Simulation summary

With r²SCAN, we obtain for RhCo₅ (P4/mmm) (at the lattice parameters of RhCu₅) a DOS within ~0.2 eV of E_F of 0.783 states/eV per atom, a degree of spin polarisation around E_F of -59.47 % and a highest spin moment of any atom of 2.079 μB.
Calculations on AgTlSe₂ (R3̄m) ((112̄0) in-plane biaxial strain of +2.4%) with PBEsol yield a DOS within ~0.2 eV of E_F of 0.648 states/eV per atom, an average v_F of 5.332 10⁵ m/s and an average in-plane stress (tensile positive) of 1.761 GPa.